r2SCAN predicts that orthorhombic NbGd₃O₇ [C222₁, No. 20] has an electrons per atom (filled shells, O 2p) of 4.9 and a band centre from the valence band top (filled shells, O 2p) of -2.11 eV.
r2SCAN predicts that monoclinic In₂₀Ni₁₁Tb₄ [C2/m, No. 12] has an electrons per atom (filled shells, In 5p) of 2.2 and a band centre from the Fermi level (filled shells, In 5p) of -3.35 eV.
r2SCAN gives MgIr4ZnGa2 [P4/mmm] an electrons per atom (filled shells, Ga 4p) of 2.5 and a band centre from the Fermi level (filled shells, Ga 4p) of -4.40 eV.
r2SCAN gives Y6Cu2C [P21/c] an electrons per atom (filled shells, Y 4d) of 2.0, a band centre from the Fermi level (filled shells, Y 4d) of -1.40 eV, an electrons per atom (filled shells, Cu 3d) of 9.7, a band centre from the Fermi level (filled shells, Cu 3d) of -3.17 eV, an electrons per atom (filled shells, C 2p) of 3.4 and a band centre from the Fermi level (filled shells, C 2p) of -2.14 eV.
r2SCAN predicts that HoCu2Ge2 [I4/mmm] has an electrons per atom (filled shells, Ge 4p) of 3.3 and a band centre from the Fermi level (filled shells, Ge 4p) of -3.70 eV.
r2SCAN predicts that orthorhombic Ni₄HfSc₂Si₄ [Immm, No. 71] has an electrons per atom (filled shells, Si 3p) of 3.2 and a band centre from the Fermi level (filled shells, Si 3p) of -3.52 eV.
r2SCAN predicts that Ba2Au6ZnBi [C2/m] has an electrons per atom (filled shells, Bi 6s) of 1.9, a band centre from the Fermi level (filled shells, Bi 6s) of -11.00 eV, an electrons per atom (filled shells, Bi 6p) of 4.0 and a band centre from the Fermi level (filled shells, Bi 6p) of -2.80 eV.
r2SCAN gives BaZn2GaAl [I4mm] an electrons per atom (filled shells, Ga 4p) of 3.1, a band centre from the Fermi level (filled shells, Ga 4p) of -2.08 eV, an electrons per atom (filled shells, Al 3p) of 3.0 and a band centre from the Fermi level (filled shells, Al 3p) of -2.19 eV.
r2SCAN predicts that tetragonal PaBiSrO₂ [I4mm, No. 107] has an electrons per atom (filled shells, Bi 6s) of 1.7, a band centre from the valence band top (filled shells, Bi 6s) of -10.64 eV, an electrons per atom (filled shells, Bi 6p) of 3.9, a band centre from the valence band top (filled shells, Bi 6p) of -2.00 eV, an electrons per atom (filled shells, Pa 6d) of 1.9 and a band centre from the valence band top (filled shells, Pa 6d) of -5.07 eV.
r2SCAN predicts that rhombohedral Zn₁₂Ag₅Y₂ [R-3m, No. 166] has an electrons per atom (filled shells, Y 4d) of 2.7, a band centre from the Fermi level (filled shells, Y 4d) of -2.05 eV, an electrons per atom (filled shells, Ag 4d) of 9.8, a band centre from the Fermi level (filled shells, Ag 4d) of -5.35 eV, an electrons per atom (filled shells, Zn 3d) of 10 and a band centre from the Fermi level (filled shells, Zn 3d) of -7.61 eV.
r2SCAN+rVV10 gives triclinic C₁₃H₁₃N₃O₃ [P-1, No. 2] an electrons per atom (filled shells, N 2p) of 2.8 and a band centre from the valence band top (filled shells, N 2p) of -6.16 eV.
r2SCAN predicts that TiIrP [Pnma] has an electrons per atom (filled shells, Ti 3d) of 3.0, a band centre from the Fermi level (filled shells, Ti 3d) of -2.48 eV, an electrons per atom (filled shells, Ir 5d) of 7.9, a band centre from the Fermi level (filled shells, Ir 5d) of -4.06 eV, an electrons per atom (filled shells, P 3p) of 3.7 and a band centre from the Fermi level (filled shells, P 3p) of -5.88 eV.